DFT results

[rev-vdW-DF2] Au2WS4 [I-42m] (remark: without LO-TO splitting): maximum zone-center phonon frequency (no LO-TO splitting) = 421 cm^-1
[GGA-PBEsol] NiPtH₆ [#148] (remark: without LO-TO splitting): maximum zone-center phonon frequency (no LO-TO splitting) = 1996 cm^-1
[PET-MAD-S 1.6 (machine-learned potential)] Ti₂Sn [#194] (remark: without LO-TO splitting): maximum zone-center phonon frequency (no LO-TO splitting) = 284 cm^-1
[GGA-PBEsol] Sr₃AlPO₃ [#194] (remark: without LO-TO splitting): maximum zone-center phonon frequency (no LO-TO splitting) = 935 cm^-1
[PET-OMat-S (machine-learned potential)] Ag₂AuIn [#123] (remark: without LO-TO splitting): maximum zone-center phonon frequency (no LO-TO splitting) = 135 cm^-1
[r²SCAN] Pr₃SbO₇ [#63] (remark: has imaginary modes; without LO-TO splitting): maximum zone-center phonon frequency (no LO-TO splitting) = 741 cm^-1
[SevenNet-l3i5 (machine-learned potential)] Sc2TaPt3 [Immm] (remark: without LO-TO splitting): maximum zone-center phonon frequency (no LO-TO splitting) = 204 cm^-1
[r²SCAN] BaTiAs₂ [#194], cell parameters taken from BaHfAs₂ (remark: without LO-TO splitting): maximum zone-center phonon frequency (no LO-TO splitting) = 235 cm^-1
[r²SCAN] ZrPtNi₄ [#216], P = 7.5 GPa (remark: without LO-TO splitting): maximum zone-center phonon frequency (no LO-TO splitting) = 401 cm^-1
[HSE06] Pd₂Sn₃ [#164], cell parameters taken from Pd₂Ga₃ (remark: without LO-TO splitting): maximum zone-center phonon frequency (no LO-TO splitting) = 265 cm^-1
[r²SCAN+rVV10] WMoSeS₃ [#187] (remark: without LO-TO splitting): maximum zone-center phonon frequency (no LO-TO splitting) = 468 cm^-1
[r²SCAN+rVV10] Sr4TeSe3 [P2/c] (remark: without LO-TO splitting): maximum zone-center phonon frequency (no LO-TO splitting) = 167 cm^-1
[GFN1-xTB (tight binding)] GeSiC₂ [#187], uniaxially strained by +1% along [112̄0] (remark: without LO-TO splitting): maximum zone-center phonon frequency (no LO-TO splitting) = 870 cm^-1
[GGA-PBEsol] Ba3Lu4O9 [R3], +1.2% biaxial strain in the (10-10) plane (remark: without LO-TO splitting): maximum zone-center phonon frequency (no LO-TO splitting) = 656 cm^-1
[r²SCAN+rVV10] SnBr₂ [#12], P = 8 GPa (remark: without LO-TO splitting): maximum zone-center phonon frequency (no LO-TO splitting) = 186 cm^-1
[r²SCAN] Cu₂SiS₂Te [#44] (remark: without LO-TO splitting): maximum zone-center phonon frequency (no LO-TO splitting) = 518 cm^-1
[r²SCAN+D4] CdCl₂ [#166] (remark: without LO-TO splitting): maximum zone-center phonon frequency (no LO-TO splitting) = 230 cm^-1
[GGA-PBEsol] FrCsAt₂ [#123], -0.8% biaxial strain parallel to (001) (remark: without LO-TO splitting): maximum zone-center phonon frequency (no LO-TO splitting) = 56 cm^-1
[r²SCAN] ScGaZnO₄ [#160], +1.5% biaxial strain parallel to (0001) (remark: without LO-TO splitting): maximum zone-center phonon frequency (no LO-TO splitting) = 665 cm^-1
[r²SCAN] YSF [#194] (remark: has imaginary modes; without LO-TO splitting): maximum zone-center phonon frequency (no LO-TO splitting) = 496 cm^-1
[SevenNet-l3i5 (machine-learned potential)] ZrFe₂Si₂ [#139] (remark: without LO-TO splitting): maximum zone-center phonon frequency (no LO-TO splitting) = 432 cm^-1
[PET-OMAD-S (machine-learned potential)] Sc5Al3 [P4/mmm] (remark: without LO-TO splitting): maximum zone-center phonon frequency (no LO-TO splitting) = 287 cm^-1
[r²SCAN+rVV10] NH₄Be₂(BO₃)F₂ [#146] (remark: without LO-TO splitting): maximum zone-center phonon frequency (no LO-TO splitting) = 3553 cm^-1
[MACE-MPA-0 (machine-learned potential)] CsAuHgSe₂ [#67] (remark: without LO-TO splitting): maximum zone-center phonon frequency (no LO-TO splitting) = 213 cm^-1
[GGA-PBEsol] BaAuO₂ [#12] (remark: without LO-TO splitting): maximum zone-center phonon frequency (no LO-TO splitting) = 589 cm^-1
[r²SCAN+rVV10] BiMnIn₂S₆ [#11] (remark: without LO-TO splitting): maximum zone-center phonon frequency (no LO-TO splitting) = 393 cm^-1
[GGA-PBEsol] PbInAlF₆ [#149] (remark: without LO-TO splitting): maximum zone-center phonon frequency (no LO-TO splitting) = 541 cm^-1
[GGA-PBEsol] Hf₃TaBi₂P₂ [#156] (remark: without LO-TO splitting): maximum zone-center phonon frequency (no LO-TO splitting) = 406 cm^-1
[r²SCAN] KNa₁₁Al₄F₂₄ [#1] (remark: without LO-TO splitting): maximum zone-center phonon frequency (no LO-TO splitting) = 668 cm^-1
[r²SCAN] LaCr2Si2C [P4/mmm], +0.5% uniaxial strain along [001] (remark: without LO-TO splitting): maximum zone-center phonon frequency (no LO-TO splitting) = 504 cm^-1
[r²SCAN] KCu₃O₂(AsO₄)₂ [#12] (remark: has imaginary modes; without LO-TO splitting): maximum zone-center phonon frequency (no LO-TO splitting) = 862 cm^-1
[GGA-PBEsol] CGe₃Si₈ [#156] (remark: without LO-TO splitting): maximum zone-center phonon frequency (no LO-TO splitting) = 737 cm^-1